{"formula": "Sc2BeAl", "sg": "Fm-3m", "xc": "r²SCAN with the coupling to phonons", "r2SCAN Sommerfeld coefficient [mJ/(mol K²)]": 6.20}
{"formula": "YC4", "sg": "Cmcm, No. 63", "xc": "r²SCAN with the coupling to phonons", "r2SCAN Sommerfeld coefficient [mJ/(mol K²)]": 1.77}
{"formula": "Li2SrGe2", "sg": "I4/mmm, No. 139", "xc": "r²SCAN with the coupling to phonons", "r2SCAN Sommerfeld coefficient [mJ/(mol K²)]": 5.12}
{"formula": "SrPdGe3", "sg": "I4mm, No. 107", "xc": "r²SCAN with the coupling to phonons", "r2SCAN Sommerfeld coefficient [mJ/(mol K²)]": 5.79}
{"formula": "Ti2InH2", "sg": "I4/mmm, No. 139", "xc": "r²SCAN with the coupling to phonons", "r2SCAN Sommerfeld coefficient [mJ/(mol K²)]": 8.68}
{"formula": "LaRe2Si2", "sg": "Imma, No. 74", "xc": "r²SCAN with the coupling to phonons", "r2SCAN Sommerfeld coefficient [mJ/(mol K²)]": 4.09}
{"formula": "Ti7InH4", "sg": "P4/mmm, No. 123", "xc": "r²SCAN with the coupling to phonons", "r2SCAN Sommerfeld coefficient [mJ/(mol K²)]": 19.50}
{"formula": "La10Dy2Al3Sn", "sg": "P4/mmm, No. 123", "xc": "r²SCAN with the coupling to phonons", "r2SCAN Sommerfeld coefficient [mJ/(mol K²)]": 127.25}
{"formula": "LiSn2As2", "sg": "R-3m", "xc": "r²SCAN with the coupling to phonons", "r2SCAN Sommerfeld coefficient [mJ/(mol K²)]": 6.66}
{"formula": "TiNb2CN2", "sg": "P-3m1, No. 164", "xc": "r²SCAN with the coupling to phonons", "r2SCAN Sommerfeld coefficient [mJ/(mol K²)]": 15.03}
{"formula": "La2Pt", "sg": "Pnma, No. 62", "xc": "r²SCAN with the coupling to phonons", "r2SCAN Sommerfeld coefficient [mJ/(mol K²)]": 13.38}
{"formula": "Ba2ZrNb4O9", "sg": "P4/mmm, No. 123", "xc": "r²SCAN with the coupling to phonons", "r2SCAN Sommerfeld coefficient [mJ/(mol K²)]": 7.03}
{"formula": "Ir2BeB2", "sg": "I4/mmm", "xc": "r²SCAN with the coupling to phonons", "r2SCAN Sommerfeld coefficient [mJ/(mol K²)]": 1.93}
{"formula": "HfZrCu", "sg": "P4/nmm, No. 129", "xc": "r²SCAN with the coupling to phonons", "r2SCAN Sommerfeld coefficient [mJ/(mol K²)]": 4.58}
{"formula": "MoBeGa2", "sg": "I4/mmm, No. 139", "xc": "r²SCAN with the coupling to phonons", "r2SCAN Sommerfeld coefficient [mJ/(mol K²)]": 0.63}
{"formula": "MoZnAl2", "sg": "I4/mmm, No. 139", "xc": "r²SCAN with the coupling to phonons", "r2SCAN Sommerfeld coefficient [mJ/(mol K²)]": 4.12}
{"formula": "Ti2TcIn", "sg": "P4/mmm, No. 123", "xc": "r²SCAN with the coupling to phonons", "r2SCAN Sommerfeld coefficient [mJ/(mol K²)]": 3.60}
{"formula": "NaPd2H2", "sg": "I4/mmm, No. 139", "xc": "r²SCAN with the coupling to phonons", "r2SCAN Sommerfeld coefficient [mJ/(mol K²)]": 3.68}
{"formula": "Li3Pd2", "sg": "R-3m, No. 166", "xc": "r²SCAN with the coupling to phonons", "r2SCAN Sommerfeld coefficient [mJ/(mol K²)]": 3.48}
{"formula": "NaPt3O4", "sg": "Pm-3n", "xc": "r²SCAN with the coupling to phonons", "r2SCAN Sommerfeld coefficient [mJ/(mol K²)]": 2.53}
{"formula": "Sr2Rh3Ir2B4", "sg": "Fmmm, No. 69", "xc": "r²SCAN with the coupling to phonons", "r2SCAN Sommerfeld coefficient [mJ/(mol K²)]": 20.53}
{"formula": "Pt3Ga", "sg": "P4/mbm, No. 127", "xc": "r²SCAN with the coupling to phonons", "r2SCAN Sommerfeld coefficient [mJ/(mol K²)]": 7.21}
{"formula": "Li2MgGa", "sg": "F-43m", "xc": "r²SCAN with the coupling to phonons", "r2SCAN Sommerfeld coefficient [mJ/(mol K²)]": 3.57}
{"formula": "D023 HfAl3", "sg": "I4/mmm", "xc": "r²SCAN with the coupling to phonons", "r2SCAN Sommerfeld coefficient [mJ/(mol K²)]": 3.02}
{"formula": "Na3PtH4", "sg": "Pmmm, No. 47", "xc": "r²SCAN with the coupling to phonons", "r2SCAN Sommerfeld coefficient [mJ/(mol K²)]": 1.61}
{"formula": "Hf3MoTc2Ge3", "sg": "Amm2, No. 38", "xc": "r²SCAN with the coupling to phonons", "r2SCAN Sommerfeld coefficient [mJ/(mol K²)]": 14.03}
{"formula": "RbK7ZnSn", "sg": "P3m1", "xc": "r²SCAN with the coupling to phonons", "r2SCAN Sommerfeld coefficient [mJ/(mol K²)]": 14.77}
{"formula": "La3Ga", "sg": "Pm-3m, No. 221", "xc": "r²SCAN with the coupling to phonons", "r2SCAN Sommerfeld coefficient [mJ/(mol K²)]": 74.66}
{"formula": "ErMoC2", "sg": "Pnma, No. 62", "xc": "r²SCAN with the coupling to phonons", "r2SCAN Sommerfeld coefficient [mJ/(mol K²)]": 4.57}
{"formula": "ThRh2Ge2", "sg": "P4/nmm, No. 129", "xc": "r²SCAN with the coupling to phonons", "r2SCAN Sommerfeld coefficient [mJ/(mol K²)]": 11.96}
{"formula": "La5DyAl2", "sg": "P21/m, No. 11", "xc": "r²SCAN with the coupling to phonons", "r2SCAN Sommerfeld coefficient [mJ/(mol K²)]": 32.22}
{"formula": "L21 YAu2In", "xc": "r²SCAN with the coupling to phonons", "r2SCAN Sommerfeld coefficient [mJ/(mol K²)]": 6.25}